formula  space group  functional  result
monoclinic ferric phosphate  C2, no. 5  r2SCAN+U  unit cell volume (Z = 4) 393.6 Å³; volume per atom 16.40 Å³
trigonal GaAl2As3  P3m1, no. 156  PBEsol+D3  unit-cell volume (6 atoms) 136.7 Å³
orthorhombic Lu2S2BrCl  Pmm2, no. 25  r2SCAN+D4  unit cell volume 161.0 Å³; number of formula units Z 1
GeS2  P42/nmc  PET-MAD-S 1.6+D3(BJ) (machine-learned potential)  unit-cell volume (6 atoms) 134.2 Å³; volume per atom 22.37 Å³